First-principles data

According to DFT (r2SCAN), Pd2NiAl (Fmmm) has a mean atomic volume of 13.3 Å³/atom.

At the PBEsol on HSE06 bands + spin-orbit coupling level, hole carriers in wurtzite zinc telluride shows a drift mobility along the a axis at 300 K of 210 cm²/(V s) and a drift mobility along the c axis at 300 K of 93 cm²/(V s).